Simulation summary

Within r2SCAN meta-GGA, MgZn (space group Cmmm) is found to have a density of states within about 0.4 eV of the Fermi level of 0.285 states/eV per atom, a Drude plasma energy (mean over directions) of 7.754 eV and a resistivity times mean free path, ρλ (mean over directions) of 9.752 10⁻¹⁶ Ω m².
trigonal Ta3Cr3C2N4 (space group P3m1) was studied in DFT (PBEsol), where its density of states within about 0.4 eV of the Fermi level equals 0.552 states/eV per atom, its spin polarisation near the Fermi level equals 27.19 % and its largest spin moment on one atom equals 2.357 μB.
orthorhombic ZrCuGa (space group Imm2) was studied in HSE12s, where its density of states within about 0.4 eV of the Fermi level equals 0.512 states/eV per atom.
Within DFT (PBEsol), tetragonal Zr2FePt9 (space group P4/mmm) (remark: not the ground state) is found to have a density of states within about 0.4 eV of the Fermi level of 0.627 states/eV per atom, a spin polarisation near the Fermi level of -29.78 % and a largest spin moment on one atom of 3.467 μB.
Within r2SCAN meta-GGA, orthorhombic Fe3PtPdNi7 (space group Fmmm) (Fmmm-type order, 100% pairs of dissimilar atoms) is found to have a density of states within about 0.4 eV of the Fermi level of 0.632 states/eV per atom, a spin polarisation near the Fermi level of -57.00 %, a largest spin moment on one atom of 3.342 μB and an energy relative to the Pmm2 order of -2.597 meV/atom.
The In_Pt⁰ defect in tetragonal PtPd2In (space group P4/mmm) (32-atom simulation cell) was studied in r2SCAN meta-GGA, where its density of states within about 0.4 eV of the Fermi level equals 0.590 states/eV per atom.
Within r²SCAN+SOC, Ni4Cu3Zn (space group I4/mmm) is found to have a density of states within about 0.4 eV of the Fermi level of 1.295 states/eV per atom.
tetragonal BaNb5O8 (space group P4/m) was studied in HSE06 hybrid DFT, where its density of states within about 0.4 eV of the Fermi level equals 0.127 states/eV per atom.
Within HSE03, TaPt3Se8 (space group C2/m) (+1.6% uniaxial strain along [001], other dimensions held) is found to have a density of states within about 0.4 eV of the Fermi level of 0.226 states/eV per atom.
Within PBEsol+SOC, monoclinic Fe3Ir8 (space group C2/m) is found to have a density of states within about 0.4 eV of the Fermi level of 1.080 states/eV per atom, a largest spin moment on one atom of 2.280 μB and a largest orbital moment on one atom, in size of 0.101 μB.
tetragonal V4Fe3Co3Al2 (space group I4/mmm) was studied in optPBE-vdW, where its density of states within about 0.4 eV of the Fermi level equals 1.043 states/eV per atom, its spin polarisation near the Fermi level equals 31.22 %, its largest spin moment on one atom equals 1.227 μB and its energy of mixing from V2Fe3Al and V2Co3Al in the P4/mmm structure equals 4.617 meV/atom.
Within DFT-LDA, a neutral H interstitial in Nb10Ge7 (space group P-31m) (34-atom cell) is found to have a density of states within about 0.4 eV of the Fermi level of 0.520 states/eV per atom.
tetragonal V4GaSi (space group P4/mmm) was studied in rSCAN, where its density of states within about 0.4 eV of the Fermi level equals 0.736 states/eV per atom.
Within MS2, Hf3V (space group Fm-3m) is found to have a density of states within about 0.4 eV of the Fermi level of 1.329 states/eV per atom, a spin polarisation near the Fermi level of -13.89 % and a largest spin moment on one atom of 1.860 μB.
The V_Sr⁰ defect in tetragonal SrRhAuGa2 (space group P4/nmm) (30-atom simulation cell) was studied in HSE06 hybrid DFT, where its density of states within about 0.4 eV of the Fermi level equals 0.334 states/eV per atom.
orthorhombic Rh6NiAl5 (space group Cmmm) was studied in r2SCAN meta-GGA, where its density of states within about 0.4 eV of the Fermi level equals 0.321 states/eV per atom, its spin polarisation near the Fermi level equals -40.88 % and its largest spin moment on one atom equals 1.037 μB.
rhombohedral RuNi3Si4 (space group R3) was studied in HSE06 hybrid DFT, where its density of states within about 0.4 eV of the Fermi level equals 0.216 states/eV per atom.
Within DFT-LDA, Pd6SnPb (space group Fm-3m) (1 + 1 superlattice) (remark: doubtful: the k-mesh, or the interpolation on it, may be too coarse) is found to have a density of states within about 0.4 eV of the Fermi level of 0.452 states/eV per atom.
Within optPBE-vdW, orthorhombic Pd7Ag5 (space group Pmm2) is found to have a density of states within about 0.4 eV of the Fermi level of 0.833 states/eV per atom.
monoclinic Ba4Sn2Bi5 (space group P2/m) was studied in r²SCAN+SOC, where its density of states within about 0.4 eV of the Fermi level equals 0.445 states/eV per atom.
Y2ScPt6Pd3 (space group C2/m) was studied in optB88-vdW, where its density of states within about 0.4 eV of the Fermi level equals 0.702 states/eV per atom.
The V_Cu⁰ defect in trigonal Ti2Rh3Cu (space group P-3m1) (36-atom simulation cell) was studied in DFT (PBEsol), where its density of states within about 0.4 eV of the Fermi level equals 0.436 states/eV per atom.
Within r2SCAN meta-GGA, cubic Cu5Sn (space group F-43m) is found to have a density of states within about 0.4 eV of the Fermi level of 0.375 states/eV per atom.
Within r2SCAN meta-GGA, Hf2TaWSi2 (space group Pmn21) (2 + 2 superlattice) is found to have a density of states within about 0.4 eV of the Fermi level of 0.239 states/eV per atom.